r²SCAN shifted to the HSE06 gap predicts that wadeite-type HfRb2Si3O9 has a photon energy hν at the 1 per micron onset of direct absorption of 7.53 eV, a theoretical absorption onset energy minus bandgap of 0.88 eV, a photon energy hν at the 10 per micron onset of direct absorption of 7.75 eV, a direct optical absorption coefficient α at λ = 589 nm of 0.00 per μm and a photovoltaic efficiency limit of a 0.5 μm film from direct optical transitions of 0.0 %.

r²SCAN shifted to the HSE06 gap gives AmRbFr2F6 (R-3m, No. 166) a photon energy hν at the 1 per micron onset of direct absorption of 3.76 eV, a theoretical absorption onset energy minus bandgap of 0.04 eV, a photon energy hν at the 10 per micron onset of direct absorption of 7.69 eV, a direct optical absorption coefficient α at λ = 589 nm of 0.00 per μm and a photovoltaic efficiency limit of a 0.5 μm film from direct optical transitions of 0.1 %.

r²SCAN+U+rVV10 shifted to the HSE06 gap gives VCs2Cl5F (I4mm, No. 107) a photon energy hν at the 1 per micron onset of direct absorption of 3.22 eV, a theoretical absorption onset energy minus bandgap of 0.44 eV, a photon energy hν at the 10 per micron onset of direct absorption of 3.48 eV, a direct optical absorption coefficient α at λ = 589 nm of 0.00 per μm and a photovoltaic efficiency limit of a 0.5 μm film from direct optical transitions of 2.6 %.

r²SCAN+rVV10 shifted to the HSE06 gap predicts that C26H29HgNO3 (P1, No. 1) has a photon energy hν at the 1 per micron onset of direct absorption of 4.03 eV, a theoretical absorption onset energy minus bandgap of 0.19 eV, a photon energy hν at the 10 per micron onset of direct absorption of 4.52 eV, a direct optical absorption coefficient α at λ = 589 nm of 0.00 per μm and a photovoltaic efficiency limit of a 0.5 μm film from direct optical transitions of 0.0 %.

r²SCAN+U+rVV10 shifted to the HSE06 gap predicts that Co2LaRbCl8 (R-3, No. 148) has a photon energy hν at the 1 per micron onset of direct absorption of 4.59 eV, a theoretical absorption onset energy minus bandgap of 0.22 eV, a photon energy hν at the 10 per micron onset of direct absorption of 5.50 eV, a direct optical absorption coefficient α at λ = 589 nm of 0.00 per μm and a photovoltaic efficiency limit of a 0.5 μm film from direct optical transitions of 0.0 %.

r²SCAN+rVV10 shifted to the HSE06 gap predicts that ZnBaSiS4 (Fdd2, No. 43) has a photon energy hν at the 1 per micron onset of direct absorption of 4.62 eV, a theoretical absorption onset energy minus bandgap of 0.47 eV, a photon energy hν at the 10 per micron onset of direct absorption of 5.02 eV, a direct optical absorption coefficient α at λ = 589 nm of 0.00 per μm and a photovoltaic efficiency limit of a 0.5 μm film from direct optical transitions of 0.0 %.

r²SCAN+U shifted to the HSE06 gap predicts that CoMgSi2O6 (C2/c, No. 15) has a photon energy hν at the 1 per micron onset of direct absorption of 4.68 eV, a theoretical absorption onset energy minus bandgap of 0.14 eV, a photon energy hν at the 10 per micron onset of direct absorption of 6.99 eV, a direct optical absorption coefficient α at λ = 589 nm of 0.00 per μm and a photovoltaic efficiency limit of a 0.5 μm film from direct optical transitions of 0.0 %.

r²SCAN+rVV10 shifted to the HSE06 gap gives Pu2GaCsCl8 (P2/m, No. 10) a photon energy hν at the 1 per micron onset of direct absorption of 3.29 eV, a theoretical absorption onset energy minus bandgap of 0.17 eV, a photon energy hν at the 10 per micron onset of direct absorption of 5.51 eV, a direct optical absorption coefficient α at λ = 589 nm of 0.00 per μm and a photovoltaic efficiency limit of a 0.5 μm film from direct optical transitions of 1.3 %.

r²SCAN shifted to the HSE06 gap gives glaserite-type V2HoK3O8 (remark: 4f levels left out) a photon energy hν at the 1 per micron onset of direct absorption of 5.10 eV, a theoretical absorption onset energy minus bandgap of 0.12 eV, a photon energy hν at the 10 per micron onset of direct absorption of 5.39 eV, a direct optical absorption coefficient α at λ = 589 nm of 0.00 per μm and a photovoltaic efficiency limit of a 0.5 μm film from direct optical transitions of 0.0 %.

r²SCAN shifted to the HSE06 gap predicts that BiInO3 (bismuth indate) (R3c, No. 161) has a photon energy hν at the 1 per micron onset of direct absorption of 4.43 eV, a theoretical absorption onset energy minus bandgap of 0.18 eV, a photon energy hν at the 10 per micron onset of direct absorption of 4.46 eV, a direct optical absorption coefficient α at λ = 589 nm of 0.00 per μm and a photovoltaic efficiency limit of a 0.5 μm film from direct optical transitions of 0.0 %.